## quartz-type BAsO4(10-10) slab, outermost layer O, subsurface half a layer of O, B (out of BAs), As (out of BAs), half a layer of O, O and O
DFT-r2SCAN results
calculated gap at face: 4.02 eV